Computed values

When cubic ZrTaRu2 (Fm-3m) is calculated with r2SCAN, the formation enthalpy is -0.52 eV/atom.

We ran r2SCAN+rVV10 on monoclinic PtGeTe4 (C2/m) and found that its electric field gradient Vzz at Ge is 3.06 ×10²¹ V/m², its EFG asymmetry parameter η at the Ge site is 0.81, its magnitude of CQ(Ge) is 14.5 MHz and its highest NQR transition frequency for Ge is 2.29 MHz.

We ran r2SCAN on rhombohedral Sc2CoZn3 (R-3m) and found that its electric field gradient Vzz at Sc is 0.91 ×10²¹ V/m², its EFG asymmetry parameter η at the Sc site is 0.00, its magnitude of CQ(Sc) is 4.86 MHz, its highest NQR transition frequency for Sc is 1.04 MHz, its electric field gradient Vzz at Co is 2.31 ×10²¹ V/m² and its EFG asymmetry parameter η at the Co site is 0.00.

When KYO2 (R-3m) (at 300 K) is calculated with r2SCAN, the κL is 8.9 W/mK, the phonon thermal conductivity of the isotopically pure crystal is 8.9 W/mK, the lattice thermal conductivity at a grain size of 100 nm is 6.5 W/mK, the phonon thermal diffusivity is 4.0 mm²/s, the heat capacity at constant volume (Cv) is 2.22 MJ/(m³ K) and the heat-capacity-weighted anharmonic linewidth-to-frequency ratio in percent is 1.7.